Simulation summary

compound, symmetry, case, method, remark, result, measured
Ba6 Ge2 N1 O1, "Fm-3m, cubic", -, r2SCAN+rVV10, -, PDOS(E_F) of barium 5d orbitals per eV per atom of Ba 0.35; PDOS(E_F) of germanium 4s orbitals per eV per atom of Ge 0.008; PDOS(E_F) of germanium 4p orbitals per eV per atom of Ge 2.31; PDOS(E_F) of oxygen 2p orbitals per eV per atom of O 0.006; PDOS(E_F) of nitrogen 2p orbitals per eV per atom of N 0.033, -
lanthanum tin silicide (La12SnSi6), "Im-3, cubic", -, r2SCAN meta-GGA, -, average partial charge on lanthanum by Bader partitioning 0.99 e; average partial charge on tin by Bader partitioning -2.12 e; average partial charge on silicon by Bader partitioning -1.51 e, -
cerium vanadium tungsten nitride (Ce2VWN6), "P2_1/c, monoclinic", -, r2SCAN meta-GGA, -, V-site V_zz -1.90 ×10²¹ V/m²; quadrupole asymmetry parameter for vanadium 0.43; magnitude of C_Q(V) 2.38 MHz; frequency of the uppermost V NQR line 0.501 MHz; W-site V_zz -6.88 ×10²¹ V/m²; quadrupole asymmetry parameter for tungsten 0.63, -
2H-CuInO2, -, C incorporated on the O sublattice, r2SCAN with HSE06 band edges, -, N_unpaired (q = 0) 2; N_unpaired (q = -1) 1, -
La-Mg-Zn compound LaMg4Zn, "P-62m, hexagonal", -, r2SCAN meta-GGA, -, DOS at E_F 0.38 per eV per atom, -
zirconium titanium sulfide (Zr3TiS8), "R-3m, rhombohedral", -, HSE06 hybrid DFT, -, high-frequency dielectric constant ε_∞ 7.81; refraction index 2.80; Δn 0.925; sub-gap reflectivity R 0.224; electronic polarizability α_e 44.9 Å³ per formula unit, -
Sr-Rh-Zn compound Sr3Rh4Zn2, -, "(001) surface slab, thickness t ≈ 8 Å (ordered-cell indices), Ir substitution at the outermost Rh sites", LDA (VWN), -, maximum atom-resolved spin moment 0.000 μB, -
Sc-Ni-Ga compound ScNiGa2, "Cmcm, orthorhombic", -, r2SCAN meta-GGA, -, rms displacement u_rms of Ga along [100] at T = 298 K 0.080 Å; rms displacement of Ga along the b axis at 298 K 0.085 Å; r.m.s. amplitude of thermal vibration of Ga along the c-axis at T = 298 K 0.070 Å, -
Y-Pd-Cu-Ga compound Y2PdCuGa4, "Amm2, orthorhombic", -, r2SCAN meta-GGA, -, minimum Ga–Ga interatomic distance 2.53 Å; minimum Cu–Ga interatomic distance 2.59 Å; minimum Pd–Ga interatomic distance 2.64 Å; minimum Y–Pd interatomic distance 2.91 Å; minimum Y–Cu interatomic distance 2.93 Å, -
Ca-Fe-Sn compound Ca2FeSn2, "C2/m, monoclinic", -, r2SCAN meta-GGA, -, ω_p 0.78 eV; root-mean-square Fermi velocity 1.68 ×10⁵ m/s; product of resistivity and mean free path 146 ×10⁻¹⁶ Ω m²; lowest Drude plasma frequency 0.74 eV; highest plasma frequency ω_p in any direction 0.83 eV; best-axis ρλ 121 ×10⁻¹⁶ Ω m², -
strontium platinum phosphide (Sr2Pt8P), "Amm2, orthorhombic", -, r2SCAN meta-GGA, -, ω_p 3.55 eV; root-mean-square Fermi velocity 4.79 ×10⁵ m/s; product of resistivity and mean free path 19.7 ×10⁻¹⁶ Ω m²; lowest Drude plasma frequency 2.63 eV; highest plasma frequency ω_p in any direction 4.59 eV; best-axis ρλ 12.1 ×10⁻¹⁶ Ω m², -
sillenite Bi12ZnO20, -, -, r2SCAN meta-GGA, -, magnetic moment 0.05 Bohr magnetons per atom, -
yttrium zinc selenide (Y2Zn2Se5), "I4/mmm, tetragonal", -, r2SCAN+rVV10, -, theoretical energy band gap 0.29 eV, -
Y-Mg-Zn compound Y2MgZn, "P4/mmm, tetragonal", -, r2SCAN meta-GGA, -, elastic tensor component C11 78.8 GPa; elastic tensor component C12 35.3 GPa; elastic tensor component C13 44.0 GPa; elastic tensor component C33 57.0 GPa; elastic tensor component C44 49.8 GPa; elastic tensor component C66 35.3 GPa, -
barium zinc nitride (Ba4Zn4N), "I4/mmm, tetragonal", "neutral Zn self-interstitial, 36-atom host supercell", DFT (PBEsol), -, mean density of states in a window of roughly ±0.4 eV centred on E_F 0.660 states/eV per atom, -
B1 Rb3 S3, "P2_1/c, monoclinic", -, HSE06 hybrid DFT, -, theoretical energy band gap 3.67 eV, -
Sr on amorphous Al2O3, -, -, r2SCAN with HSE06 band edges, a learned potential made the glass; doubtful, Schottky barrier Φ_p 5.032 eV, -
Y-Ni-Ga compound Y3Ni2Ga9, "Immm, orthorhombic", -, r2SCAN meta-GGA, -, elastic tensor component C44 71.9 GPa; elastic tensor component C55 85.8 GPa; elastic tensor component C66 50.6 GPa, -
Zr-Ni-Bi compound Zr6NiBi2, "P-62m, hexagonal", -, r2SCAN+rVV10, -, formation energy from the elements -0.47 eV per atom, -
barium lanthanum tantalum oxide (Ba3LaTa3O12), "R3m, rhombohedral", -, r2SCAN shifted to the HSE06 gap, -, n_∞ 2.11; high-frequency dielectric constant ε_∞ 4.46; refractive index at 589 nm 2.16; Δn(λ → ∞) 0.055; 589 nm birefringence 0.058; Abbe's number 32, "Ba3LaTa3O12 (phase not stated): refractive index = 2.161 (at 589 nm, middle principal value)"
ZrTiTa2, F-43m, -, r2SCAN meta-GGA, -, total magnon bandwidth W_mag 281 meV, -
O4 Pr4 S3, "Amm2, orthorhombic", -, HSE06 hybrid DFT, 4f levels left out, theoretical energy band gap 3.27 eV, -
Ce-Pt-Al compound CePt2Al2, "P4/nmm, tetragonal", -, r2SCAN meta-GGA, -, DOS at E_F 0.78 per eV per atom, -
(11-20)-oriented B1 C1 Na1 surface, "P6_3/mmc, hexagonal", 8.4-Å-thick slab, HISS, -, E_vac − E_VBM 3.39 eV, -